DFT results

crystal	space group	system	theory	remark	result
Cd₃BeSe₄	P-43m	substitutional As impurity at the Se site (As(Se))	r²SCAN+rVV10, against HSE06's band edges	-	defect's deepest level, from the nearer band edge 1.04 eV; dopant acceptor level above the valence-band top 1.04 eV
(0001) TlSmSe₂ surface	R-3m	top layer half a layer of Tl, then Se	r²SCAN+rVV10	4f levels left out	calculated gap at face 1.35 eV
Ti₄IrRh₃As₄	P-43m	on the lattice of Hf4IrRh3As4	r²SCAN	-	bulk modulus 112 GPa
(010) ThRu₄Sb₂As₁₀ surface	C2/m	-	r²SCAN	may be polar	surface energy 1.04 J/m2
(010) SrCa₃Lu₈O₁₆ surface	Pmc2₁	-	r²SCAN	-	surface ionization energy 5.49 eV
CuRhS₂	P2₁/m	-	r²SCAN shifted to the HSE06 gap	-	refractive index at long wavelengths 3.32; electronic permittivity 11.0; refractive index at 589 nm 4.54; birefringence at long wavelengths 0.094; birefringence at 589 nm 0.584; onset of direct absorption at 1 per μm 2.02 eV
(010) Ti₃C₂N surface	Immm	8.5 Å film	SevenNet-0 (machine-learned potential)	-	surface energy 1.75 J/m2
C₇H₁₀OS₄Si	P-1	-	r²SCAN+rVV10	-	electrons per atom (filled shells, H 1s) 0.6; band centre from the valence band top (filled shells, H 1s) -5.02 eV; electrons per atom (filled shells, Si 3p) 1.6; band centre from the valence band top (filled shells, Si 3p) -3.43 eV; electrons per atom (filled shells, C 2p) 3.1; band centre from the valence band top (filled shells, C 2p) -4.79 eV
TlHg₅Cl₁₁	C2/m	-	r²SCAN+rVV10	-	bulk over shear modulus 2.15; longitudinal sound speed 2.27 km/s; transverse sound speed 1.21 km/s; mean sound speed 1.36 km/s; Debye temperature 135 K; minimum lattice thermal conductivity 0.29 W/(m K)
(100) LiYB₁₂ surface	Fm-3m	-	r²SCAN	-	work function 4.43 eV
BaPt2SnBi	P21/m	-	r²SCAN+rVV10	-	elastic constant (C46) -8.6 GPa
HfAt₄	P-1	neutral At vacancy (V(At)) (2-fold site), 30-atom cell, Hf-rich	r²SCAN+D3(BJ)	-	formation energy 1.69 eV
HfCoNiAl	F-43m	-	r²SCAN	-	nearest neighbours (Hf–Co) 2.62 Å; nearest neighbours (Ni–Al) 2.62 Å
NbMnCoRu	F-43m	-	r²SCAN	-	states at the Fermi level per eV per atom of its element (Nb 4d) 0.36; states at the Fermi level per eV per atom of its element (Mn 3d) 0.11; states at the Fermi level per eV per atom of its element (Co 3d) 0.15; states at the Fermi level per eV per atom of its element (Ru 4d) 0.18
(30-1) Mg₂Si₂As₃P surface	C2	top layer As, then Mg₂Si₂AsP	r²SCAN	-	outer atoms move out from slab middle (As) 0.30 Å
La₃AlVSe₇	P6₃	at 300 K	r²SCAN+rVV10	-	lattice thermal conductivity 1.4 W/(m K); isotopically pure lattice thermal conductivity 1.4 W/(m K); lattice thermal conductivity in 100 nm grains 1.0 W/(m K); lattice thermal diffusivity 0.90 mm²/s; isochoric heat capacity 1.54 MJ/(m³ K); heat capacity weighted anharmonic linewidth percent of frequency 1.3
HfAuCu₄	F-43m	at 2 GPa	HSE	-	density of states within about 0.2 eV of the Fermi level 0.386 states/eV per atom
K₃LiPu₂S₆	C2/m	-	r²SCAN+rVV10	-	hole mass (along b) 0.75 m_e; hole mass (at 3° from the normal to the bc plane) 5.5 m_e; hole mass (at 3° from c) 12 m_e
VFe₄Zn	F-43m	-	r²SCAN	-	mean Bader basin volume (V) 11.6 Å³; mean Bader basin volume (Fe) 12.8 Å³; mean Bader basin volume (Zn) 13.5 Å³
CdZn₃S₂Se₂	Pm	-	HSE	-	formation energy -0.87 eV/atom
Ca₄P₆O₁₉	P-1	substitutional S impurity at the O site (S(O)), site 2i at 0.18 0.97 0.44	r²SCAN with HSE06 band edges	-	unpaired electrons (charge +2) 0.00; unpaired electrons (charge +1) 1; unpaired electrons (charge 0) 0.00; unpaired electrons (charge -2) 0.00
C12H10O2PbS2	P21/c	-	r²SCAN+rVV10	-	volume 10.6 Å³/atom
film of Pd (111) on hexagonal BN (0001)	-	-	r²SCAN+rVV10	-	shortest distance across 2.84 Å; interface dipole 1.17 eV
Y₅Ni₂Se₂	Cmce	-	r²SCAN	-	unscreened plasma energy of free electrons 1.88 eV; least unscreened plasma energy over polarisations 1.25 eV; lowest plasmon 14.92 eV; sunlight absorbed by an opaque piece 52 %; daylight through a 10 nm film 38 %; width of hyperbolic range 0.00 eV